Computed values

Formula & Space group & Method & Unit cell volume (hexagonal axes, Z = 3) [Å³] \\
\hline
AlPtW$_3$Nb$_3$ & R3 & DFT-PBEsol & 386.2 \\